Computed values

CaTa2O6 (P4/mmm), on the lattice of SrTa2O6
functional: PBEsol
average high-frequency dielectric constant: 5.265
long-wavelength index of refraction (isotropic average): 2.295
birefringence (n_e − n_o): 0.000

Cs2MoS4 (Pnma)
functional: r2SCAN+rVV10 and r2SCAN
average energy of the polar longitudinal-optic modes: 17 meV

InS, nanosheet
functional: PBEsol
computed direct band gap: 2.035 eV

Co5Ni3Pt7 (Cmmm, #65)
functional: r2SCAN
maximum local magnetic moment: 2.23 Bohr magnetons
volume magnetization μ_0M: 0.93 T
absolute spin polarisation at the Fermi level: 62 %
ferromagnetic stabilization energy relative to the lowest competing magnetic order: 37 meV per magnetic atom

K4P2PdS8 (P-1, #2)
functional: HSE06
remark: without LO-TO splitting
top zone-centre optical mode: 607 cm-1

chalcopyrite CuInS2, interstitial indium, defect formation energy minimized over growth conditions
functional: r2SCAN with HSE06 band edges
charge-state +2 formation energy (E_F at the VB maximum): 1.66 eV
charge-state +1 formation energy (E_F at the VB maximum): 2.40 eV
charge-state 0 formation energy (E_F at the VB maximum): 3.58 eV

Co2Ni3Pd (P2/m, #10)
functional: PBEsol+DMFT
largest long-lived d-shell local moment in the paramagnetic state: 1.303 Bohr magnetons
largest equal-time local magnetic moment of any d shell: 1.769 Bohr magnetons
quasiparticle mass enhancement 1/Z: 2.866

La2O8S2Ta3 (Pnnm, #58), fluorine dopant on an oxygen site, Wyckoff site 8h, x = 0.21, y = 0.72, z = 0.25
functional: r2SCAN with HSE06 band edges
remark: further charges may be stable
zero-phonon line (ZPL) for hole capture at q = 0: 1.05 eV
relaxation energy E_rel (hole capture, initial charge 0): 0.53 eV
mean phonon energy ħω for hole capture at q = 0: 86 meV
lower bound on the electron–phonon coupling strength (Huang–Rhys S) for hole capture at defect charge 0: 6.2
classical barrier for nonradiative hole capture in charge state 0: 0.12 eV